Crystal, Space group, Method, Result
rhombohedral Pu4MoO10, "R-3m, rhombohedral", r²SCAN, formation energy -3.22 eV/atom
CoCrO4, I41md, r2SCAN+U, plasma frequency 1.58 eV; rms Fermi velocity 2.01 ×10⁵ m/s; resistivity times mean free path 41.2 ×10⁻¹⁶ Ω m²; lowest plasma frequency 1.55 eV; highest plasma frequency 1.65 eV; resistivity times mean free path along best axis 36.2 ×10⁻¹⁶ Ω m²
orthorhombic potassium thioantimonate, -, r2SCAN+rVV10 and r2SCAN, mean longitudinal polar phonon 25 meV
orthorhombic CaSn2Pb2S5, "Imm2, orthorhombic", r2SCAN+rVV10, hole mass (harmonic mean over directions) 0.210 m_e